Calculated properties

At the r2SCAN+rVV10 level, KScS2 (space group P63/mmc) shows a total spin moment of 0.00 μB per formula unit. According to DFT (PBEsol), Fe2PdCo2 (space group No. 12) (remark: another spin order may be lower) has a magnetic moment per formula unit of 9.12 μB. According to DFT (r2SCAN), CaMoO3F2 (space group Cc) has a magnetic moment per formula unit of 0.00 μB. According to mBEEF, RuPrBa2O6 (space group No. 139) (remark: another spin order may be lower) has a total magnetization of 3.54 μB per formula unit.